Calculated properties

## hR6-calcium disilicide
PET-MAD-S 1.6 (machine-learned potential) results
conventional cell volume (hexagonal axes): 393.5 Å³
number of atoms in the cell: 18

## L10 FeNi
DFT-PBEsol results
conventional cell volume: 21.55 Å³
number of formula units Z: 1
volume per atom: 10.77 Å³

## Ba3ZrSn2O9 (space group P-3m1)
SevenNet-0+D3(BJ) (machine-learned potential) results
conventional cell volume (Z = 1): 219.8 Å³

## rhombohedral BaSr3VO6 (space group R-3c)
PBE+U results
conventional cell volume (hexagonal axes): 1037 Å³
number of atoms in the cell: 66
volume per atom: 15.71 Å³

## orthorhombic ordered Mg0.8Zn0.2O (space group Immm)
DFT-HSE06 results
conventional cell volume: 187.6 Å³
number of atoms in the cell: 20

## rhombohedral RhCo2Al4 (space group R-3m)
SevenNet-l3i5 (machine-learned potential) results
conventional cell volume (hexagonal axes): 289.6 Å³
number of formula units Z: 3
volume per atom: 13.79 Å³

## orthorhombic Be2Hg2STe3 (space group Pmm2)
PET-MAD-S 1.6 (machine-learned potential) results
conventional cell volume: 210.1 Å³
number of formula units Z: 1
volume per atom: 26.26 Å³

## orthorhombic CoOsP (space group Pnma)
DFT-r2SCAN results
conventional cell volume: 140.8 Å³
number of formula units Z: 4

## Sr2GePtO6 (space group Fm-3m)
DFT-r2SCAN results
conventional cell volume: 473.7 Å³
number of atoms in the cell: 40

## rhombohedral BiRhO3 (space group R-3)
HSE06+D3 results
conventional cell volume (hexagonal axes): 419.7 Å³
number of formula units Z: 6

## tetragonal BeHgZn2S4 (space group I-42m)
r2SCAN+D3(BJ) results
conventional cell volume: 305.5 Å³
number of atoms in the cell: 16
volume per atom: 19.09 Å³

## orthorhombic Rb3CuAu3 (space group Cmcm)
r2SCAN+rVV10 results
conventional cell volume: 820.4 Å³
number of formula units Z: 4

## hexagonal nickel germanide (space group P63/mmc)
DFT-PBEsol results
conventional cell volume (Z = 2): 54.42 Å³

## monteponite (cadmium oxide)
SevenNet-0 (machine-learned potential) results
conventional cell volume: 109.5 Å³
number of atoms in the cell: 8

## orthorhombic TaNbO4 (space group Cmmm)
DFT-PBE results
conventional cell volume: 145.9 Å³
number of formula units Z: 2
volume per atom: 12.16 Å³

## HfTe2 (space group P63mc)
r2SCAN+D3(BJ) results
conventional cell volume: 187.4 Å³
number of formula units Z: 2
volume per atom: 31.23 Å³

## rhombohedral LuAgS2 (space group R-3m)
r2SCAN+rVV10 results
conventional cell volume (hexagonal axes): 244.1 Å³
number of atoms in the cell: 12

## VMoPd (space group P4/nmm)
DFT-PBEsol results
conventional cell volume (6 atoms): 85.89 Å³
volume per atom: 14.31 Å³

## trigonal BaEuAu2As2 (space group P-3m1)
r2SCAN+rVV10 results
conventional cell volume: 150.0 Å³
number of atoms in the cell: 6
volume per atom: 25.00 Å³

## zinc-blende silicon carbide
r2SCAN+D4 results
conventional cell volume (8 atoms): 82.16 Å³

## wurtzite zinc selenide
DFT-PBEsol results
conventional cell volume: 89.54 Å³
number of formula units Z: 2

## Th3P4-type La3S4
r2SCAN, at 300 K with vibrations results
conventional cell volume: 682.1 Å³
number of atoms in the cell: 28
volume per atom: 24.36 Å³

## 1T-nickel ditelluride (space group P-3m1)
r2SCAN+rVV10 results
conventional cell volume (3 atoms): 67.74 Å³
volume per atom: 22.58 Å³

## CdZnTe2 (space group I-42d)
PBEsol+D3(BJ) results
conventional cell volume: 476.4 Å³
number of formula units Z: 4